At the optB86b-vdW level, In<sub>7</sub>N<sub>3</sub>Sb<sub>4</sub> in R3 (under 6 GPa) shows a DOS within ~0.4 eV of E<sub>F</sub> of 0.195 states/eV per atom. According to r2SCAN meta-GGA, WFePt<sub>2</sub> in Pmmm has a magnitude of the spin contribution to the iron magnetic moment in the presence of SOC of 3.14 μ_B. At the r2SCAN+U level, Ac<sub>3</sub>Ni<sub>2</sub>MnO<sub>9</sub> in P-3m1 shows a closest Mn–O contact distance of 1.91 Å, a closest Ni–O contact distance of 1.97 Å and a closest Ac–O contact distance of 2.74 Å. According to r2SCAN+rVV10, amorphous Si–C (73 at.% Si and 27 at.% C, ρ = 2.199 g/cm³) (remark: a learned potential made the glass) has a harmonic phonon specific heat at 500 K of 0.916 kJ/(kg K) and a harmonic phonon specific heat at 600 K of 0.953 kJ/(kg K). According to r2SCAN meta-GGA, MoN2 in P-6m2 (at 600 K) has a κ<sub>L</sub> along a in a single 100 nm grain of 35 W/(m K), a lattice thermal conductivity along the b axis within a single 100 nm grain of 35 W/(m K) and a c-axis κ<sub>ph</sub> within one 100 nm crystallite of 32 W/(m K). At the r2SCAN+rVV10 level, tetragonal Ti<sub>4</sub>O<sub>5</sub>(001) on top of tetragonal NbP(001) shows a smallest cross-interface atomic separation of 2.31 Å. At the r2SCAN meta-GGA level, Ru4Ag2CuNi5 in Cm (Cm order with 33% unlike pairs) shows a total magnetic moment per atom of 0.9 Bohr magnetons per atom. At the HSE06+SOC level, the Al<sub>x</sub>Ga<sub>1−x</sub>N (x = 0.6875)–GaN heterointerface on a (10−10) Al<sub>0.6875</sub>Ga<sub>0.3125</sub>N substrate (remark: this method failed a lab check: barrier for holes) shows a valence band discontinuity ΔE<sub>v</sub> (positive if higher in Al<sub>0.6875</sub>Ga<sub>0.3125</sub>N) of -0.613 eV. At the r2SCAN shifted to the HSE06 gap level, CaRuF<sub>5</sub> in P2<sub>1</sub>/c shows a refractive index n at 589 nm for polarisation normal to (100) of 1.58, a refractive index n<sub>b</sub> at 589 nm of 1.59 and a refractive index n<sub>c</sub> at 589 nm of 1.67. According to r2SCAN meta-GGA, BaMgPdZn<sub>2</sub> in Imm2 has an imaginary part of the interband dielectric function at 0.5 eV of 94, an imaginary part of the interband dielectric function at 0.75 eV of 66, an imaginary part of the interband dielectric function at 1 eV of 44, an imaginary part of the interband dielectric function at 1.25 eV of 30, an imaginary part of the interband dielectric function at 1.5 eV of 19 and an imaginary part of the interband dielectric function at 2 eV of 11. According to r2SCAN meta-GGA, Ba5LaSi6 in Pnma has a bulk modulus K of 35 GPa. According to r2SCAN meta-GGA, Cu5Te6 in C2/m has an optical dielectric constant (real part, 633 nm) of -12 and an imaginary part of the dielectric constant at a wavelength of 633 nm of 5.2. According to r2SCAN meta-GGA, ZnTeO<sub>4</sub> in C2/c (600 K) has a phononic part of the thermal conductivity for heat flow along the crystallographic a axis of 3.4 W/(m K), a κ<sub>L</sub> along b of 2.2 W/(m K) and a κ<sub>L</sub> along c of 4.2 W/(m K). According to HSE06 hybrid DFT, SrMn<sub>3</sub>O<sub>6</sub> in Cc has a theoretical band gap E<sub>g</sub> of 2.2 eV. According to r2SCAN+D3(BJ), ordered W<sub>0.5</sub>Mo<sub>0.5</sub>Se<sub>0.25</sub>S<sub>1.75</sub> in P1 (remark: doubtful) has an electron effective mass m* of 0.75 m₀. According to r2SCAN meta-GGA, ordered Ba<sub>0.5</sub>Sr<sub>0.5</sub>TiO<sub>3</sub> in I4mm has a fixed-lattice dE_VBM/dT at 300 K of 0.05 meV/K, a ZPR_v at fixed lattice constants of 229 meV and a valence band edge shift at 300 K (fixed lattice) of 216 meV. According to r2SCAN+rVV10, amorphous Sn<sub>0.54</sub>Zr<sub>0.29</sub>Zn<sub>0.1</sub>Ga<sub>0.07</sub>O<sub>1.865</sub> (remark: a learned potential made the glass) has a density of 6.033 g/cc, an elastic modulus of 133.430 GPa, a mean number of nearest neighbours around a cation of 5.761, a bond length (mean) of 2.069 Å and a formation energy of -2.321 eV per atom. According to r2SCAN+U, NaCuCo<sub>2</sub>F<sub>8</sub> in Cmmm has a plasma frequency of 0.94 eV, an RMS Fermi velocity of 0.79 ×10⁵ m/s, a product of resistivity and mean free path of 59.6 ×10⁻¹⁶ Ω m², a smallest intraband plasma frequency of 0.35 eV, an ω<sub>p</sub>,max of 1.36 eV and a resistivity–mean free path product along the best axis of 37.5 ×10⁻¹⁶ Ω m². According to r2SCAN meta-GGA, Ca<sub>5</sub>Pd<sub>2</sub>Bi in I4/mcm has a G-modulus of 18.0 GPa, a Young's modulus E of 46.5 GPa, a Poisson's ratio ν of 0.29, a density of 4.52 g/cc, a K of 36.9 GPa and an A<sub>U</sub> of 0.49. According to DFT (PBEsol), ordered CaS<sub>0.5</sub>Se<sub>0.5</sub> in P4/mmm has a theoretical minimum direct band gap of 1.994 eV. At the r2SCAN meta-GGA level, CePuMg<sub>2</sub>Hg<sub>4</sub> in R-3m shows a mean Ce Bader volume of 21.8 Å^3, a mean Pu Bader volume of 22.4 Å^3, a mean Mg Bader volume of 8.2 Å^3 and a mean Hg Bader volume of 33.2 Å^3. At the r2SCAN meta-GGA level, MgGa<sub>2</sub>S<sub>4</sub> in I-4 shows a Frohlich constant for electrons of 0.766, an e⁻ polaron binding energy of 33 meV, an electron-polaron mass m<sub>pol</sub> of 0.34 m₀, a Fröhlich coupling constant α for holes of 1.70, a polaron binding energy for holes of 75 meV and an average energy of the polar longitudinal-optic modes of 43 meV. According to HISS, LaHO<sub>2</sub> in P2<sub>1</sub>/m (using the TbHO<sub>2</sub> cell parameters) has a theoretical minimum direct band gap of 6.464 eV. At the HSE06 hybrid DFT level, the point defect Vac<sub>O</sub> in M-LiTa<sub>3</sub>O<sub>8</sub> (Wyckoff position 8f (0.15, 0.05, 0.06)) (remark: further charges may be stable) shows a luminescence band width at 300 K for capture of a hole by the defect with charge +1 of 0.76 eV. According to r2SCAN+rVV10, C<sub>6</sub>H<sub>5</sub>NO<sub>7</sub>PbS in P-1 has a number of 2p electrons per nitrogen atom in filled states of 1.9, a centroid of the occupied N 2p PDOS (E<sub>VBM</sub> = 0) of -7.99 eV, a number of 1s electrons per hydrogen atom in filled states of 0.5, a centroid of the occupied H 1s PDOS (E<sub>VBM</sub> = 0) of -6.40 eV, a number of 6s electrons per lead atom in filled states of 1.9 and a centroid of the occupied Pb 6s PDOS (E<sub>VBM</sub> = 0) of -5.60 eV. According to r2SCAN meta-GGA, RhSn2 in I4/mcm has a vibrational Helmholtz energy A<sub>vib</sub> at 50 K of 22 meV atom⁻¹, a vibrational Helmholtz energy A<sub>vib</sub> at 100 K of 16 meV atom⁻¹, a vibrational Helmholtz energy A<sub>vib</sub> at 200 K of -9 meV atom⁻¹, a vibrational Helmholtz energy A<sub>vib</sub> at 298 K of -46 meV atom⁻¹, a vibrational Helmholtz energy A<sub>vib</sub> at 600 K of -202 meV atom⁻¹ and a vibrational Helmholtz energy A<sub>vib</sub> at 1000 K of -469 meV atom⁻¹. According to r2SCAN+rVV10 with HSE06 band edges, the point defect Al<sub>Si</sub> in Li<sub>2</sub>In<sub>2</sub>SiSe<sub>6</sub> in Cc has an unpaired electron number in the q = +1 state of 0.00, an unpaired electron number in the q = 0 state of 1 and an unpaired electron number in the q = -1 state of 0.00. At the r2SCAN meta-GGA level, Sc<sub>4</sub>Mg<sub>5</sub> in I4/mmm shows a density of electronic states at ε<sub>F</sub> of 0.62 per eV per atom. At the HSE06 hybrid DFT level, ordered ZnS<sub>0.6</sub>Te<sub>0.4</sub> in C2 (uniaxial [010] strain of +1.5%) shows a theoretical band gap E<sub>g</sub> of 2.4 eV. According to r2SCAN+U, CrMoSiO<sub>6</sub> in P4<sub>2</sub>nm (600 K) has a 50% thermal conductivity accumulation frequency of 103 1/cm and a 90% thermal conductivity accumulation frequency of 272 1/cm. At the HSE06 hybrid DFT level, a neutral N vacancy (next to 3 In and 1 Sc) in ScIn3GaN5 in R3m (30-atom cell) (remark: doubtful) shows a total magnetization of the cell of 1 μ_B. At the r2SCAN meta-GGA level, Sr2TiVN4 in P4mm shows a site magnetic moment (max.) of 0.65 μ_B, a magnetization of 0.00 T and a min(E<sub>non</sub>-FM) − E<sub>FM</sub> of -44 meV per magnetic atom.